Simulation summary

FeSi-type AuBe was studied in PBE, where its net magnetic moment equals 0.00 μB per formula unit.